Computed values

r2SCAN gives dicobalt phosphide [P-6, hexagonal] a unit cell volume (9 atoms) of 95.49 Å³ and a volume per atom of 10.61 Å³.
PBEsol gives SrGeCO [P3m1] a unit cell volume of 74.59 Å³, a number of atoms in the cell of 4 and a volume per atom of 18.65 Å³.
GFN1-xTB (tight binding) predicts that In3BP4 [Pmm2] has a unit cell volume (Z = 1) of 179.1 Å³ and a volume per atom of 22.39 Å³.
r2SCAN+rVV10 gives As3 Pd1 Rb1 Th2 [P-6m2, hexagonal] a cell volume V (7 atoms) of 197.2 Å³.